According to r2SCAN with HSE06 band edges, a C-for-O substitution in LiO2Pr (No. 14) (4e site (0.41, 0.24, 0.98)) (remark: further charges may be stable; 4f levels left out) has a (0/-) defect level above the top of the valence band of 2.79 eV, a (0/-) defect level below the bottom of the conduction band of 2.17 eV, a (-/2-) defect level above the top of the valence band of 3.51 eV and a (-/2-) defect level below the bottom of the conduction band of 1.45 eV.
At the r2SCAN+rVV10 with HSE06 band edges level, a Cl-for-S substitution in S3Zr (No. 11) (2e site (0.74, 0.25, 0.45)) (remark: further charges may be stable) shows a (+/0) defect level above the top of the valence band of 1.86 eV and a (+/0) defect level below the bottom of the conduction band of 0.12 eV.
At the DFT-r2SCAN level, S on Si's site next to interstitial O in diamond cubic Si (Fd-3m) shows a (2+/+) defect level above the top of the valence band of 0.20 eV and a (+/0) defect level above the top of the valence band of 0.63 eV.
According to r2SCAN with HSE06 band edges, an In-for-Dy substitution in cubic Dy2O3 (on the 8a site, fractional coordinates 0, 0, 0) (remark: 4f levels left out) has a (0/2-) defect level above the top of the valence band of 4.74 eV and a (0/2-) defect level below the bottom of the conduction band of 0.74 eV.
At the DD-RSH-CAM level, the F self-interstitial in F4InSc (No. 15) shows a (+/-) defect level above the top of the valence band of 1.79 eV and a (+/-) defect level below the bottom of the conduction band of 2.98 eV.
At the DFT-HSE06 level, a Tb-for-Zn substitution in MgTe2Zn (No. 115) (remark: further charges may be stable; 4f levels left out) shows a (+/0) defect level above the top of the valence band of 2.50 eV and a (+/0) defect level below the bottom of the conduction band of 0.05 eV.
At the r2SCAN+rVV10 with HSE06 band edges level, a Ga vacancy in Ba2GaGeN (No. 11) (remark: further charges may be stable) shows a (3+/2+) defect level above the top of the valence band of 0.11 eV, a (3+/2+) defect level below the bottom of the conduction band of 0.27 eV, a (2+/+) defect level above the top of the valence band of 0.30 eV and a (2+/+) defect level below the bottom of the conduction band of 0.08 eV.
According to r2SCAN with HSE06 band edges, Al on Sn's site in SnS2 (Fd-3m) has a (0/-) defect level above the top of the valence band of 0.71 eV and a (0/-) defect level below the bottom of the conduction band of 1.36 eV.
At the r2SCAN with HSE06 band edges level, a Ti-for-Ta substitution in orthorhombic O6Ta2Zn (4c site (0, 0.78, 0.25)) (remark: further charges may be stable) shows a (-/2-) defect level above the top of the valence band of 4.12 eV and a (-/2-) defect level below the bottom of the conduction band of 0.54 eV.
At the DFT-HSE06 level, a vanadium-for-La substitution in AuBaLaSe2Te (No. 63) shows a (0/-) defect level above the top of the valence band of 0.43 eV and a (0/-) defect level below the bottom of the conduction band of 1.33 eV.
According to r2SCAN with HSE06 band edges, a Si-for-O substitution in bixbyite O3Sc2 (remark: further charges may be stable) has a (-/2-) defect level above the top of the valence band of 4.85 eV and a (-/2-) defect level below the bottom of the conduction band of 0.84 eV.
According to r2SCAN with HSE06 band edges, a Li-for-Mg substitution in CrMgO4 (No. 63) (remark: further charges may be stable) has a (0/-) defect level above the top of the valence band of 0.93 eV and a (0/-) defect level below the bottom of the conduction band of 2.85 eV.
At the r2SCAN+rVV10 with HSE06 band edges level, the Ti self-interstitial in FeOCl-type BrNTi (remark: further charges may be stable) shows a (4+/3+) defect level above the top of the valence band of 1.20 eV.
According to DFT-HSE06, O vacancy in MgCdO2 (R3m) (site 3a at 0 0 0.89) (remark: further charges may be stable) has a (2+/+) defect level above the top of the valence band of 0.79 eV, a (2+/+) defect level below the bottom of the conduction band of 1.38 eV, a (+/0) defect level above the top of the valence band of 0.95 eV and a (+/0) defect level below the bottom of the conduction band of 1.22 eV.
At the DFT-HSE06 level, the Y self-interstitial in LaTe3Y (No. 63) (remark: further charges may be stable) shows a (3+/2+) defect level above the top of the valence band of 0.37 eV, a (3+/2+) defect level below the bottom of the conduction band of 0.20 eV, a (2+/+) defect level above the top of the valence band of 0.48 eV, a (2+/+) defect level below the bottom of the conduction band of 0.09 eV, a (+/0) defect level above the top of the valence band of 0.55 eV and a (+/0) defect level below the bottom of the conduction band of 0.02 eV.
According to DFT-HSE06, a Sn-for-Bi substitution in Bi2O9Se3 (No. 14) (4e site (0.33, 0.13, 0.69)) has a (+/-) defect level above the top of the valence band of 2.45 eV and a (+/-) defect level below the bottom of the conduction band of 2.33 eV.
According to r2SCAN with HSE06 band edges, the Ca self-interstitial in triclinic CaO5Si2 (remark: further charges may be stable) has a (2+/+) defect level above the top of the valence band of 4.81 eV, a (2+/+) defect level below the bottom of the conduction band of 2.13 eV, a (+/0) defect level above the top of the valence band of 5.14 eV and a (+/0) defect level below the bottom of the conduction band of 1.79 eV.
At the r2SCAN with HSE06 band edges level, a F-for-Se substitution in Mg2SSe2Zn (No. 36) shows a (+/0) defect level above the top of the valence band of 2.66 eV and a (+/0) defect level below the bottom of the conduction band of 0.88 eV.
At the r2SCAN with HSE06 band edges level, Cl on O's site in Ni2Sc2O7 (Fd-3m) (site 48f at 0.34 0.12 0.12) (remark: further charges may be stable) shows a (+/0) defect level above the top of the valence band of 1.97 eV and a (+/0) defect level below the bottom of the conduction band of 0.03 eV.
According to r2SCAN with HSE06 band edges, S on the Bi site in AgBiS2 (No. 166) (remark: further charges may be stable) has a (0/-) defect level above the top of the valence band of 0.11 eV and a (0/-) defect level below the bottom of the conduction band of 1.00 eV.
According to DFT-HSE06, an interstitial H atom in Cu3Sb4Tb3 (No. 220) (remark: 4f levels left out) has a (+/0) defect level above the top of the valence band of 0.58 eV and a (+/0) defect level below the bottom of the conduction band of 0.00 eV.
According to DFT-HSE06, a Se vacancy in MgSe2Zn (No. 31) (on the 2a site, fractional coordinates 0, 0.43, 0.13) (remark: further charges may be stable) has a (2+/0) defect level above the top of the valence band of 1.63 eV, a (2+/0) defect level below the bottom of the conduction band of 1.38 eV, a (0/2-) defect level above the top of the valence band of 3.01 eV and a (0/2-) defect level below the bottom of the conduction band of 0.00 eV.
At the r2SCAN+rVV10 with HSE06 band edges level, a Br-for-S substitution in AsAuS (No. 29) shows a (+/0) defect level above the top of the valence band of 0.56 eV, a (+/0) defect level below the bottom of the conduction band of 0.28 eV, a (0/-) defect level above the top of the valence band of 0.63 eV and a (0/-) defect level below the bottom of the conduction band of 0.21 eV.
According to DD-RSH-CAM, Cl on O's site in yavapaiite-type BaGe(PO4)2 (C2/m) (site 4i at 0.32 0 0.88) has a (+/-) defect level above the top of the valence band of 6.09 eV and a (+/-) defect level below the bottom of the conduction band of 3.00 eV.
At the r2SCAN with HSE06 band edges level, interstitial Al in chalcopyrite CuAlSe2 (I-42d) shows a (+/-) defect level above the top of the valence band of 1.91 eV and a (+/-) defect level below the bottom of the conduction band of 0.37 eV.
At the DFT-HSE06 level, an O vacancy in Ag2AlGaO4 (No. 164) (crystallographic site 2d, x/a = 1/3, y/b = 2/3, z/c = 0.08) (remark: further charges may be stable) shows a (2+/+) defect level above the top of the valence band of 1.00 eV, a (2+/+) defect level below the bottom of the conduction band of 1.43 eV, a (+/0) defect level above the top of the valence band of 1.37 eV and a (+/0) defect level below the bottom of the conduction band of 1.05 eV.
At the DD-RSH-CAM level, Al on the Cu site in AgAl2CuTe4 (No. 82) (remark: further charges may be stable) shows a (2+/0) defect level above the top of the valence band of 1.34 eV, a (2+/0) defect level below the bottom of the conduction band of 1.20 eV, a (0/3-) defect level above the top of the valence band of 2.42 eV and a (0/3-) defect level below the bottom of the conduction band of 0.13 eV.
According to r2SCAN with HSE06 band edges, the Ba self-interstitial in rocksalt BaO (remark: further charges may be stable) has a (+/0) defect level above the top of the valence band of 3.32 eV and a (+/0) defect level below the bottom of the conduction band of 0.00 eV.
According to r2SCAN with HSE06 band edges, the Li self-interstitial in DyLi3Sb2 (No. 164) (remark: 4f levels left out) has a (+/0) defect level above the top of the valence band of 0.12 eV and a (+/0) defect level below the bottom of the conduction band of 0.01 eV.
According to DFT-r2SCAN, an interstitial H atom in a-Si40N40O20 (at.%) (avg. over sites) (remark: the same calculation in HSE06 failed its lab check in oxides; a learned potential made the glass) has a (+/0) defect level above the top of the valence band of 2.55 eV, a (0/-) defect level above the top of the valence band of 1.51 eV and a (+/-) defect level above the top of the valence band of 2.03 eV.
According to DFT-HSE06, an interstitial H atom in GeInTe3 (No. 148) has a (+/-) defect level above the top of the valence band of 0.96 eV and a (+/-) defect level below the bottom of the conduction band of 0.19 eV.
According to r2SCAN+rVV10 with HSE06 band edges, Sn on In's site in AgIn3P2Se2 (P-4m2) (site 1d at 0 0 0.5) has a (+/0) defect level above the top of the valence band of 0.93 eV and a (+/0) defect level below the bottom of the conduction band of 0.01 eV.